DFT results

- SnAuInLi in F-43m, #216: DFT (r2SCAN) conventional cell volume 327.0 Å³, number of atoms in the cell 16
- YSe in F-43m, #216: BLYP unit cell volume 273.6 Å³, number of formula units Z 4
- LiSbTe2 in Fd-3m, #227: DFT (PBEsol) volume of the unit cell (Z = 16) 1750 Å³
- GaCd2LiTe4 in I-42m, #121: DFT (r2SCAN) volume of the unit cell 520.2 Å³, number of formula units Z 2
- WRu3 in Imm2: mBEEF unit-cell volume (Z = 2) 110.2 Å³
- AuMnSc2C in P4/mmm, #123: DFT (PBEsol) (remark: not the ground state) unit cell volume (5 atoms) 75.40 Å³
- NiMoNb2 in P4/mmm, #123: r2SCAN-L conventional cell volume (4 atoms) 62.76 Å³
- MnCo2Ge in Fm-3m: DFT (r2SCAN) unit cell volume (Z = 4) 183.8 Å³